DFT results

At the r²SCAN+U, with HSE06's ε∞ level, Cs4FeMo3O12 in Cc shows a static k value of 8.7.

According to r²SCAN+U and HSE06, Cu2NiF6 in C2/m has a static k value of 5.7.

At the DFT (PBEsol) level, AlInWO6 in P312 (+1% biaxial strain in the (10-10) plane) shows a static k value of 30.6.

According to r2SCAN meta-GGA, Ca4N2Se in Cmcm has a static k value of 23.0.

According to DFT (PBEsol), tin(II) sulfide in I4/m (remark: doubtful) has a static k value of 18.2. Measurements on SnS (orthorhombic, distorted NaCl, Pnma) find a static permittivity of 32.

At the DFT-LDA level, Ca3ZrSi2O9 in P21/c shows a static k value of 12.4. When Ca3ZrSi2O9 (P21/c) is measured, the static permittivity is 10.6 (cuspidine, ceramic, microwave frequency).

According to r²SCAN+U and HSE06, Sr2V3O9 in Cc has a static k value of 13.4.

At the r²SCAN and r²SCAN+rVV10 level, SrMg5Bi4 in P-3m1 shows a static k value of 22.5.

According to PBEsol+U, Li2EuSiO4 in P3_121 has a static k value of 9.0.

At the r²SCAN and HSE06 level, pyrochlore Dy2Tc2O7 shows a static k value of 20.1.

According to r2SCAN meta-GGA, Cu4Ga3AlSe8 in P1 has a static k value of 11.0.

According to r2SCAN meta-GGA, chalcopyrite CuBSe2 (+3% uniaxial strain along [110]) has a static k value of 10.0.